crystal, symmetry, system, functional, result, observed
disodium oxalate (Na2C2O4), I4₁/amd, -, "a learned potential, harmonic, on a structure that the potential relaxed and DFT didn't", "upper-to-lower edge frequency ratio of the lowest phonon band gap (machine-learning potential, 1 if no gap) 1.17; E_ZP (ML potential) 101.7 meV per atom; vibrational entropy at 298 K by a learned potential 141.6 J/(mol K)", -
Heusler Fe₂VAl, -, -, "PBEsol, quasi-harmonic to first order, at constant pressure", constant-pressure heat capacity at 300 K calculated with PBEsol 86.8 J/(mol K), -
LiCa₂SiN₃, C2/c, -, "a learned potential, harmonic, at constant volume, on a structure that the potential relaxed and DFT didn't", MLIP harmonic C_V(298 K) 127.4 J/(mol K), -
MoGa2Al3, P6322, -, "a learned potential, quasi-harmonic to first order, at constant pressure, on a structure that the potential relaxed and DFT didn't", heat capacity at constant pressure at 300 K by a learned potential 139.8 J/(mol K), -
cubic perovskite barium tin oxide (BaSnO3), -, at 20 GPa, PET-OMAD-S (machine-learned potential), lowest zone-centre optic mode frequency (negative when imaginary) 158.3 cm-1; average linear CTE at 300 K 5.893 10⁻⁶/K; Grüneisen constant γ at 300 K 1.640; C_p at 300 K 99.80 J/(mol K); entropy at 298.15 K 110.80 J/(mol K), "BaSnO3 (cubic, Pm-3m) at ambient pressure: linear thermal expansion coefficient = 9.3 10⁻⁶/K (ceramic, 273 to 593 K)"
rock-salt hafnium monoboride (HfB), -, -, PET-OMAD-S (machine-learned potential), average linear CTE at 300 K 7.322 10⁻⁶/K; Grüneisen constant γ at 300 K 1.656; C_p at 300 K 39.54 J/(mol K); entropy at 298.15 K 44.80 J/(mol K), -
lithium barium phosphate (LiBaPO4), P31c, -, "PBEsol, harmonic", "PBEsol first phonon gap edge ratio (upper/lower, 1 if gapless) 1.36; ZPE (PBEsol) 80.0 meV per atom; vibrational entropy at 298 K (PBEsol) 144.2 J/(mol K); vibrational heat capacity at 298 K from PBEsol harmonic phonon calculations 121.8 J/(mol K)", -
Yb₂NiAg₂Zn₄, Cm, -, "PET-OMat, quasi-harmonic to first order, at constant pressure (on a structure that the potential relaxed and DFT didn't)", heat capacity at constant pressure at 300 K by a learned potential 225.0 J/(mol K), -